{"formula": "zinc-blende GaAs", "case": "substitutional N on the As site next to a Ga vacancy", "xc": "HSE06", "transition level above valence band (-1/-2) [eV]": 0.45, "transition level below conduction band (-1/-2) [eV]": 0.90, "transition level above valence band (-2/-3) [eV]": 0.65, "transition level below conduction band (-2/-3) [eV]": 0.70}